Calculated properties

r2SCAN+rVV10 shifted to the HSE06 gap gives KHICl in Pm a refractive index at long wavelengths of 1.63, an electronic permittivity of 2.67, a refractive index at 589 nm of 1.67, a birefringence at long wavelengths of 0.193, a birefringence at 589 nm of 0.215 and a Abbe number of 28.
r²SCAN gives CsPb2Cl5 in Immm an electron effective mass of 0.47 m_e.
LDA gives copper(III) oxide (Cu2O3) in Fdd2 (on the lattice of Ag2O3) (remark: doubtful: the gap is so narrow that the bands may be crossed or inverted) a calculated band gap of 0.04 eV.
r²SCAN gives CmSiO4 in I41/amd a colour CIELAB (L*) of 38, a colour CIELAB (a*) of 10, a colour CIELAB (b*) of 17 and a colour CIELAB (C*) of 20.
PET-OMat-S (machine-learned potential) predicts that Fe8Zn in I4/mmm has a formation energy of 0.03 eV/atom.
r2SCAN+rVV10 predicts that U2Se3S in C2/m has an electrons per atom (filled shells, U 6d) of 2.3, an electrons per atom (filled shells, U 5f) of 2.9, a band centre from the valence band top (filled shells, U 5f) of -1.01 eV, an electrons per atom (filled shells, Se 4p) of 4.3, a band centre from the valence band top (filled shells, Se 4p) of -2.62 eV and an electrons per atom (filled shells, S 3p) of 4.3.
r2SCAN+rVV10 predicts that La2YSb3 in C2/m has a states at Fermi level with spin-orbit coupling of 0.11 per eV per atom.
r²SCAN gives Hf2MoZn in P4/mmm a colour CIELAB (L*) of 75, a colour CIELAB (a*) of 1, a colour CIELAB (b*) of -4 and a colour CIELAB (C*) of 4.
HSE06 predicts that Pr6RuBr10 in P-1 (remark: 4f levels left out) has a calculated least direct gap of 0.66 eV.
r²SCAN gives MgCoGe2 in Cmcm a states at the Fermi level per eV per atom of its element (Co 3d) of 0.65, a states at the Fermi level per eV per atom of its element (Ge 4s) of 0.035 and a states at the Fermi level per eV per atom of its element (Ge 4p) of 0.24.
TASK gives zincblende gallium nitride in F-43m (+2.4% shear strain between [110] and [001]) a calculated smallest direct gap of 2.772 eV. When unstrained GaN (zincblende, F-43m) is measured, the band gap is 3.23 eV (298 K).
r²SCAN gives SrAu6Si2 in P4/mmm an interband ε2 (3 eV) of 13 and an interband ε2 (5 eV) of 5.0.
HSE06+D3 gives As2Te2Se in R-3m a calculated band gap of 0.70 eV. In experiments on As2Te2Se (amorphous), the optical gap is 0.89 eV (optical absorption edge).
r2SCAN+rVV10 predicts that skippenite (Bi2TeSe2) has a hole mass (in the ab plane) of 0.42 m_e and a hole mass (along c) of 1.9 m_e.
r2SCAN+rVV10 predicts that Sr5Br8Cl2 in P4/n has a shear modulus of 16.0 GPa, a Young's modulus of 41.0 GPa, a Poisson ratio of 0.28, a density of 4.20 g/cm³, a hydrostatic bulk modulus of 30.4 GPa and a universal anisotropy index of 0.21.
r2SCAN with HSE06 band edges predicts that a vacancy on the calcium sublattice (VCa) in ekanite (Ca2ThSi8O20) (remark: further charges may be stable) has an emission width at 300 K (electron capture at charge -1) of 0.89 eV.
r2SCAN+U gives Fe2TiO5 in Cmcm an electron effective mass of 11.00 m_e.
r²SCAN predicts that Mg5RhAu2 in Pbam has a states at the Fermi level per eV per atom of its element (Rh 4d) of 0.43 and a states at the Fermi level per eV per atom of its element (Au 5d) of 0.034.
PBEsol predicts that K2BrI in P4/mmm has a calculated band gap of 4.04 eV.
r2SCAN+rVV10 predicts that the body-centered cubic W(110)/InSe(0001) (P-6m2) interface has a shortest distance across of 2.50 Å and an interface dipole of -0.351 eV.
HISS gives rutile iridium oxide a density of states within about 0.4 eV of the Fermi level of 0.386 states/eV per atom.
r²SCAN predicts that an Ag2PdP2O7(20-1) slab in C2/c (outermost layer a half-occupied layer of PdO2, subsurface O, from the bulk band edges) has a surface ionization energy of 7.07 eV.
PBEsol gives La4NiAg2Ga in R-3m a volume of 24.8 Å³/atom.
r2SCAN+rVV10 shifted to the HSE06 gap gives CsPu2Br6 in C2/m a refractive index at long wavelengths of 2.39, an electronic permittivity of 5.71, a refractive index at 589 nm of 1.83, a birefringence at long wavelengths of 1.362, a birefringence at 589 nm of 0.203 and an onset of direct absorption at 1 per μm of 0.57 eV.